BaNaN (I4mm) / DFT (PBEsol) / cell volume V 120.2 Å³ / number of atoms in the cell 6
monoclinic Zn2MoO4(SeO3) (P2_1) / DFT (PBEsol) / cell volume V (22 atoms) 306.0 Å³ / volume per atom 13.91 Å³
cubic Laves phase YCo2 (Fd-3m) / DFT (PBE) / cell volume V (24 atoms) 370.0 Å³
β-GaCo / DFT (PBE) / cell volume V 23.97 Å³ / number of atoms in the cell 2 / volume per atom 11.98 Å³
1T-HfS2 (P-3m1) / PET-OMAD-S+D3(BJ) (machine-learned potential) / cell volume V (Z = 1) 60.76 Å³
monoclinic Lu6P3TeSe2 (C2/m) / r2SCAN meta-GGA / cell volume V (Z = 2) 538.5 Å³
triclinic LiTaO3 (P-1) / r2SCAN meta-GGA / cell volume V 122.5 Å³ / number of atoms in the cell 10
ZrNi3Zn2 (P-3m1) / r2SCAN meta-GGA / cell volume V 157.7 Å³ / number of formula units Z 2 / volume per atom 13.14 Å³
monoclinic Zn2GaSc3O8 (Cm) / DFT (PBE) / cell volume V (Z = 2) 337.8 Å³
KPt5Si3 (Cmcm) / r2SCAN meta-GGA / cell volume V (Z = 4) 630.4 Å³ / volume per atom 17.51 Å³
trigonal Cd6SeTe5 (P3m1) / MACE-MPA-0 (machine-learned potential) / cell volume V (Z = 1) 429.0 Å³
tetragonal BaSr2PbSb2O (I4mm) / DFT (PBEsol) / cell volume V (Z = 2) 420.2 Å³
cubic ZrNbMo2 (Fm-3m) / DFT (PBEsol) / cell volume V 272.7 Å³ / number of formula units Z 4 / volume per atom 17.04 Å³
monoclinic LaCuC (C2/m) / r2SCAN+rVV10 / cell volume V (Z = 4) 223.2 Å³
tetragonal TiTa2 (I4/mmm) / DFT (PBE) / cell volume V (Z = 2) 107.5 Å³
Pt8GeSi7 (Pm) / r2SCAN meta-GGA / cell volume V 244.3 Å³ / number of atoms in the cell 16